Simulation summary

DFT-r2SCAN gives WFeSi (Pnma) (no spin) an E_form of -0.2 eV/atom.
DFT-r2SCAN gives Ca3Pd2As4 (C2/m) an E_form of -1.0 eV/atom.
DFT-r2SCAN gives Y2AgZn4Ga3 (P-4m2) an E_form of -0.4 eV/atom.
DFT-r2SCAN gives La3Ni2In3 (P-62m) an E_form of -0.5 eV/atom.
DFT-PBEsol gives Cu2ZnSiS4 (Pc) an E_form of -0.6 eV/atom.
AM05 predicts that TiV2MoSe6 (R3) (remark: doubtful: it includes the strain energy of another functional's geometry) has an E_form of -0.7 eV/atom.
DFT-r2SCAN predicts that orthorhombic WO3 (Pbcn) has an E_form of -2.3 eV/atom. Experimentally, WO3 (P21/c) has a formation enthalpy of -201.45 kcal/mol (298 K, yellow form).
RPBE gives SrMn2As2 (P-3m1) an E_form of -0.6 eV/atom.
DFT-PBEsol predicts that NaAsS2 (P21/c) has an E_form of -0.6 eV/atom.
DFT-PBEsol predicts that BaHfAs2O8 (P-3m1) has an E_form of -2.3 eV/atom.
DFT-r2SCAN predicts that V3RuIr2 (P4/mmm) has an E_form of -0.4 eV/atom.
RPA@r2SCAN gives TeSe (P63/mmc) (remark: doubtful: it includes the strain energy of another functional's geometry) an E_form of 0.3 eV/atom.